Formula & Space group & Theory & Result \\
\hline
Zr4Ru3Rh & Pmmm & DFT (r2SCAN) & bare Drude plasma energy 4.54 eV; unscreened plasma energy (minimum over polarisation directions) 4.16 eV; ħω of the lowest plasmon 11.60 eV; solar absorptance α_s (opaque) 44 %; fraction of daylight transmitted by a 10-nm-thick film 27 %; hyperbolic window width 0.00 eV \\
ZrNiCuIn & F-43m & DFT (r2SCAN) & bare Drude plasma energy 3.47 eV; ħω of the lowest plasmon 14.22 eV; interband absorption edge 0.43 eV; solar absorptance α_s (opaque) 49 %; fraction of daylight transmitted by a 10-nm-thick film 34 %; interband ε_2 averaged over 800–2500 nm 31 \\
TiNbSi2Sb2 & P4mm & DFT (r2SCAN) & bare Drude plasma energy 3.02 eV; unscreened plasma energy (minimum over polarisation directions) 1.97 eV; ħω of the lowest plasmon 18.51 eV; solar absorptance α_s (opaque) 50 %; fraction of daylight transmitted by a 10-nm-thick film 17 %; hyperbolic window width 0.00 eV \\
ScRh2IrB & P4/mmm & DFT (r2SCAN) & bare Drude plasma energy 3.73 eV; unscreened plasma energy (minimum over polarisation directions) 3.64 eV; ħω of the lowest plasmon 14.41 eV; solar absorptance α_s (opaque) 48 %; fraction of daylight transmitted by a 10-nm-thick film 16 %; hyperbolic window width 0.00 eV \\
LaRuAl4 & Pmma & DFT (r2SCAN) & bare Drude plasma energy 3.51 eV; unscreened plasma energy (minimum over polarisation directions) 3.19 eV; ħω of the lowest plasmon 14.80 eV; solar absorptance α_s (opaque) 47 %; fraction of daylight transmitted by a 10-nm-thick film 22 %; hyperbolic window width 0.00 eV \\
YCu2Ga & P63/mmc & DFT (r2SCAN) & bare Drude plasma energy 5.05 eV; unscreened plasma energy (minimum over polarisation directions) 3.55 eV; ħω of the lowest plasmon 1.77 eV; spectral width of the transmission window above the plasmon 0.00 eV; solar absorptance α_s (opaque) 40 %; fraction of daylight transmitted by a 10-nm-thick film 32 % \\
Y3Sc2Zn3 & Immm & DFT (r2SCAN) & bare Drude plasma energy 2.86 eV; unscreened plasma energy (minimum over polarisation directions) 2.22 eV; ħω of the lowest plasmon 13.00 eV; solar absorptance α_s (opaque) 47 %; fraction of daylight transmitted by a 10-nm-thick film 28 %; hyperbolic window width 0.00 eV \\
MnRhPtGa & Pmmm & DFT (r2SCAN) & bare Drude plasma energy 4.08 eV; unscreened plasma energy (minimum over polarisation directions) 3.19 eV; ħω of the lowest plasmon 14.47 eV; solar absorptance α_s (opaque) 43 %; fraction of daylight transmitted by a 10-nm-thick film 26 %; hyperbolic window width 0.00 eV \\
NbV2Rh3 & P4/mmm & DFT (r2SCAN) & bare Drude plasma energy 5.31 eV; unscreened plasma energy (minimum over polarisation directions) 3.82 eV; ħω of the lowest plasmon 10.28 eV; −ε_1/ε_2 at 633 nm 0.01; solar absorptance α_s (opaque) 34 %; fraction of daylight transmitted by a 10-nm-thick film 11 % \\
Sr3PtAu & Cmmm & DFT (r2SCAN) & bare Drude plasma energy 2.02 eV; unscreened plasma energy (minimum over polarisation directions) 1.80 eV; ħω of the lowest plasmon 7.25 eV; −ε_1/ε_2 at 633 nm 0.50; solar absorptance α_s (opaque) 47 %; fraction of daylight transmitted by a 10-nm-thick film 52 % \\
Cr2Ni9Zn & P4/mmm & DFT (r2SCAN) & bare Drude plasma energy 3.18 eV; unscreened plasma energy (minimum over polarisation directions) 2.74 eV; ħω of the lowest plasmon 11.60 eV; −ε_1/ε_2 at 633 nm 0.49; solar absorptance α_s (opaque) 31 %; fraction of daylight transmitted by a 10-nm-thick film 14 % \\
AuBi & P63/mmc & r²SCAN+rVV10 & bare Drude plasma energy 8.41 eV; unscreened plasma energy (minimum over polarisation directions) 8.27 eV; ħω of the lowest plasmon 11.00 eV; −ε_1/ε_2 at 633 nm 0.91; solar absorptance α_s (opaque) 26 %; fraction of daylight transmitted by a 10-nm-thick film 34 % \\
BaPdAuSn2 & P4/nmm & DFT (r2SCAN) & bare Drude plasma energy 4.82 eV; unscreened plasma energy (minimum over polarisation directions) 3.40 eV; ħω of the lowest plasmon 10.84 eV; −ε_1/ε_2 at 633 nm 0.68; solar absorptance α_s (opaque) 36 %; fraction of daylight transmitted by a 10-nm-thick film 38 % \\
WMo3Cr4 & Pmmm & DFT (r2SCAN) & bare Drude plasma energy 6.32 eV; ħω of the lowest plasmon 11.25 eV; solar absorptance α_s (opaque) 37 %; fraction of daylight transmitted by a 10-nm-thick film 11 %; hyperbolic window width 0.00 eV; interband ε_2 averaged over 800–2500 nm 32 \\
CaLa2Ru & C2/m & DFT (r2SCAN) & bare Drude plasma energy 1.82 eV; unscreened plasma energy (minimum over polarisation directions) 1.66 eV; solar absorptance α_s (opaque) 44 %; fraction of daylight transmitted by a 10-nm-thick film 25 %; hyperbolic window width 0.00 eV \\
CuZn2SnSe4 & I-42m & r²SCAN+rVV10 & bare Drude plasma energy 2.10 eV; unscreened plasma energy (minimum over polarisation directions) 1.09 eV; ħω of the lowest plasmon 0.72 eV; interband absorption edge 0.87 eV; spectral width of the transmission window above the plasmon 0.14 eV; solar absorptance α_s (opaque) 73 % \\
K3Tl2O4 & C2/c & DFT (r2SCAN) & bare Drude plasma energy 1.99 eV; unscreened plasma energy (minimum over polarisation directions) 0.76 eV; ħω of the lowest plasmon 1.32 eV; interband absorption edge 2.53 eV; spectral width of the transmission window above the plasmon 1.21 eV; solar absorptance α_s (opaque) 81 % \\
Mg3Cu2Al7 & R-3m & DFT (r2SCAN) & bare Drude plasma energy 6.16 eV; unscreened plasma energy (minimum over polarisation directions) 3.90 eV; ħω of the lowest plasmon 14.62 eV; −ε_1/ε_2 at 633 nm 0.86; solar absorptance α_s (opaque) 21 %; fraction of daylight transmitted by a 10-nm-thick film 11 % \\
CsCl-type YAg & - & DFT (r2SCAN) & bare Drude plasma energy 5.09 eV; ħω of the lowest plasmon 11.38 eV; −ε_1/ε_2 at 633 nm 0.59; solar absorptance α_s (opaque) 38 %; fraction of daylight transmitted by a 10-nm-thick film 54 %; interband ε_2 averaged over 800–2500 nm 28 \\
Pd9In2Bi & P4/mmm & DFT (r2SCAN) & bare Drude plasma energy 3.52 eV; unscreened plasma energy (minimum over polarisation directions) 3.26 eV; −ε_1/ε_2 at 633 nm 0.31; solar absorptance α_s (opaque) 36 %; fraction of daylight transmitted by a 10-nm-thick film 17 %; hyperbolic window width 0.00 eV \\
Ca6AuIn5 & Cmmm & DFT (r2SCAN) & bare Drude plasma energy 5.17 eV; unscreened plasma energy (minimum over polarisation directions) 5.12 eV; ħω of the lowest plasmon 10.70 eV; −ε_1/ε_2 at 633 nm 0.72; solar absorptance α_s (opaque) 32 %; fraction of daylight transmitted by a 10-nm-thick film 38 % \\
Au4Ga2Sn & R-3m & DFT (r2SCAN) & bare Drude plasma energy 7.36 eV; unscreened plasma energy (minimum over polarisation directions) 7.16 eV; ħω of the lowest plasmon 10.54 eV; −ε_1/ε_2 at 633 nm 1.2; solar absorptance α_s (opaque) 20 %; fraction of daylight transmitted by a 10-nm-thick film 21 % \\
Nb4SiSb2 & I4/mcm & DFT (r2SCAN) & bare Drude plasma energy 3.12 eV; unscreened plasma energy (minimum over polarisation directions) 2.66 eV; ħω of the lowest plasmon 19.74 eV; solar absorptance α_s (opaque) 47 %; fraction of daylight transmitted by a 10-nm-thick film 20 %; hyperbolic window width 0.00 eV \\
Rh2TiGa & I4/mmm & DFT (r2SCAN) & bare Drude plasma energy 4.53 eV; unscreened plasma energy (minimum over polarisation directions) 1.48 eV; ħω of the lowest plasmon 14.46 eV; solar absorptance α_s (opaque) 45 %; fraction of daylight transmitted by a 10-nm-thick film 18 %; hyperbolic window width 1.00 eV \\
La2LuS3 & P-3m1 & DFT (r2SCAN) & bare Drude plasma energy 5.26 eV; unscreened plasma energy (minimum over polarisation directions) 5.10 eV; ħω of the lowest plasmon 12.46 eV; −ε_1/ε_2 at 633 nm 1.6; solar absorptance α_s (opaque) 33 %; fraction of daylight transmitted by a 10-nm-thick film 74 % \\
Ba2Ag6ZnGa & R-3m & DFT (r2SCAN) & bare Drude plasma energy 3.47 eV; unscreened plasma energy (minimum over polarisation directions) 3.26 eV; ħω of the lowest plasmon 8.84 eV; −ε_1/ε_2 at 633 nm 0.72; solar absorptance α_s (opaque) 36 %; fraction of daylight transmitted by a 10-nm-thick film 37 % \\
Cr23C6-type Hf3Ni20B6 & - & DFT (r2SCAN) & bare Drude plasma energy 2.64 eV; −ε_1/ε_2 at 633 nm 0.13; solar absorptance α_s (opaque) 43 %; fraction of daylight transmitted by a 10-nm-thick film 22 %; interband ε_2 averaged over 800–2500 nm 40 \\
Y2CoRu3 & R-3m & DFT (r2SCAN) & bare Drude plasma energy 3.78 eV; unscreened plasma energy (minimum over polarisation directions) 2.52 eV; ħω of the lowest plasmon 9.92 eV; −ε_1/ε_2 at 633 nm 0.37; solar absorptance α_s (opaque) 33 %; fraction of daylight transmitted by a 10-nm-thick film 15 % \\
Y2MgZn6 & P-3m1 & DFT (r2SCAN) & bare Drude plasma energy 5.12 eV; unscreened plasma energy (minimum over polarisation directions) 5.00 eV; ħω of the lowest plasmon 12.77 eV; −ε_1/ε_2 at 633 nm 1.0; solar absorptance α_s (opaque) 30 %; fraction of daylight transmitted by a 10-nm-thick film 36 % \\
Sr4Bi2N & Cmmm & r²SCAN+rVV10 & bare Drude plasma energy 2.27 eV; unscreened plasma energy (minimum over polarisation directions) 1.63 eV; ħω of the lowest plasmon 9.78 eV; solar absorptance α_s (opaque) 69 %; fraction of daylight transmitted by a 10-nm-thick film 62 %; hyperbolic window width 0.17 eV \\
Sc4IrGe8 & Pmm2 & DFT (r2SCAN) & bare Drude plasma energy 3.70 eV; unscreened plasma energy (minimum over polarisation directions) 2.01 eV; ħω of the lowest plasmon 16.78 eV; solar absorptance α_s (opaque) 39 %; fraction of daylight transmitted by a 10-nm-thick film 22 %; hyperbolic window width 0.00 eV \\
ScZr3Ni2 & Pmc21 & DFT (r2SCAN) & bare Drude plasma energy 2.40 eV; unscreened plasma energy (minimum over polarisation directions) 1.92 eV; ħω of the lowest plasmon 15.02 eV; −ε_1/ε_2 at 633 nm 0.05; solar absorptance α_s (opaque) 42 %; fraction of daylight transmitted by a 10-nm-thick film 24 % \\